Computed values

Task: estimate the r2SCAN result for tetragonal Li₂BeSiTe₄ (I4̄).
Answer: unit cell volume 441.0 Å³ and number of atoms in the cell 16

Task: estimate the PBEsol result for tetragonal V₂B (I4/mcm).
Answer: unit cell volume 122.8 Å³ and number of atoms in the cell 12

Q: What does r2SCAN give for trigonal lithium hexafluorogermanate (P3̄1m)?
A: The unit cell volume is 86.58 Å³, the number of formula units Z is 1 and the volume per atom is 9.620 Å³.

Task: estimate the PBEsol result for rhombohedral Pb₂SnZnTe₄ (R3̄m).
Answer: volume of the unit cell (hexagonal axes) 719.1 Å³ and number of formula units Z 3

Task: estimate the r2SCAN result for tetragonal Rb₂HgO₂ (I4/mmm).
Answer: volume of the unit cell 244.8 Å³ and number of atoms in the cell 10

Q: What does PBE give for tetragonal TaNi₄As₂ (P4₂/mnm)?
A: The volume of the unit cell (Z = 2) is 181.2 Å³.

Task: estimate the r2SCAN result for Hf2RuGa3 (P63/mmc).
Answer: unit-cell volume (Z = 2) 195.7 Å³ and volume per atom 16.31 Å³

Q: What does r2SCAN+rVV10 give for monoclinic PaSnBr₆ (C2/m)?
A: The volume of the conventional unit cell is 568.8 Å³ and the number of formula units Z is 2.

Task: estimate the PBEsol result for Y2SiSe (I41/amd).
Answer: cell volume V (16 atoms) 377.5 Å³

Task: estimate the HSE06 result for rhombohedral TaRhCuPt₃ (R3m).
Answer: volume of the conventional unit cell (hexagonal axes, 18 atoms) 273.4 Å³ and volume per atom 15.19 Å³

Task: estimate the r2SCAN result for cubic Mn₆FeGaO₂ (Fm3̄m) (remark: doubtful).
Answer: unit cell volume 515.0 Å³, number of atoms in the cell 40 and volume per atom 12.88 Å³

Task: estimate the PBEsol result for chalcopyrite CdSiAs2 (I-42d).
Answer: cell volume V (Z = 4) 380.5 Å³

Task: estimate the SevenNet-0 (machine-learned potential) result for rhombohedral In₂GaAlO₆ (R3).
Answer: unit cell volume (hexagonal axes) 331.9 Å³ and number of formula units Z 3

Task: estimate the AM05 result for trigonal Ru₃AgNi₂ (P3m1).
Answer: cell volume V 77.91 Å³ and number of formula units Z 1

Q: What does LDA give for In8Pb2AsP3 (Pm)?
A: The cell volume (14 atoms) is 332.3 Å³.

Q: What does r2SCAN+rVV10 give for rhombohedral tin telluride (R3m)?
A: The unit cell volume (hexagonal axes) is 193.0 Å³, the number of atoms in the cell is 6 and the volume per atom is 32.17 Å³.

Q: What does r2SCAN+rVV10 give for monoclinic Zr₆ScGa₂N₃ (C2/m)?
A: The conventional cell volume (24 atoms) is 397.9 Å³.

Task: estimate the PET-OMAD-S (machine-learned potential) result for In2AlAsSb2 (Imm2).
Answer: cell volume (12 atoms) 363.3 Å³ and volume per atom 30.27 Å³

Q: What does r2SCAN give for tetragonal Sc₄Mn₄Pb₃Si (I4mm)?
A: The cell volume V is 498.3 Å³, the number of formula units Z is 2 and the volume per atom is 20.76 Å³.

Q: What does r2SCAN give for orthorhombic CeMg₃Pt₂ (Pmc2₁)?
A: The unit cell volume is 247.4 Å³ and the number of atoms in the cell is 12.

Q: What does r2SCAN give for monoclinic Sr₂Ca₆SiGe₃ (Pm)?
A: The unit cell volume is 350.7 Å³ and the number of formula units Z is 1.

Q: What does PBEsol give for orthorhombic ZnSbS (Pmn2₁)?
A: The unit cell volume (6 atoms) is 137.9 Å³ and the volume per atom is 22.98 Å³.

Q: What does PBEsol give for monoclinic Sr₂Pb₄TeSe₅ (C2/m)?
A: The unit cell volume is 716.6 Å³ and the number of atoms in the cell is 24.

Task: estimate the r2SCAN result for monoclinic Ag₂Au₂SnPbO₄ (C2).
Answer: unit cell volume 347.3 Å³ and number of atoms in the cell 20